{"formula": "Mn2CdSi", "sg": "P4/mmm", "xc": "PET-OMat-S (machine-learned potential)", "unit cell volume [Å³]": 56.12, "number of atoms in the cell": 4, "volume per atom [Å³]": 14.03}
{"formula": "Hf2Al2CsF15", "sg": "C2", "xc": "r2SCAN", "unit cell volume (40 atoms) [Å³]": 600.8}
{"formula": "SnO2 (tin(IV) oxide)", "sg": "P6422", "xc": "PET-OMat-S (machine-learned potential)", "unit cell volume [Å³]": 208.4, "number of atoms in the cell": 9, "volume per atom [Å³]": 23.15}
{"formula": "ThCu2BaTe4", "sg": "C2/m", "xc": "PBEsol", "unit cell volume (16 atoms) [Å³]": 485.0, "volume per atom [Å³]": 30.31}
{"formula": "Fe3Ni2Rh3", "sg": "Immm", "xc": "r2SCAN", "unit cell volume (16 atoms) [Å³]": 203.4, "volume per atom [Å³]": 12.71}
{"formula": "BeCo4GeB2", "sg": "I4/mcm", "xc": "r2SCAN", "unit cell volume [Å³]": 296.6, "number of formula units Z": 4}
{"formula": "NiPtSi", "sg": "F-43m", "xc": "MS-PBEl", "unit cell volume [Å³]": 165.1, "number of formula units Z": 4, "volume per atom [Å³]": 13.76}
{"formula": "Pt2BaP", "sg": "I41/amd", "xc": "r²SCAN+rVV10", "unit cell volume (16 atoms) [Å³]": 413.9}
{"formula": "Ti2Ca2O5Br2", "sg": "I4/mmm", "xc": "r²SCAN+rVV10", "unit cell volume [Å³]": 367.6, "number of formula units Z": 2}
{"formula": "LiNaTe", "sg": "P4/nmm", "xc": "PET-OMAD-S (machine-learned potential)", "unit cell volume [Å³]": 146.6, "number of atoms in the cell": 6}
{"formula": "Sn2La2Te", "sg": "Amm2", "xc": "r2SCAN", "unit cell volume (Z = 4) [Å³]": 642.4}
{"formula": "Pt2RhCe", "sg": "P-3m1", "xc": "r2SCAN", "unit cell volume [Å³]": 207.7, "number of atoms in the cell": 12, "volume per atom [Å³]": 17.31}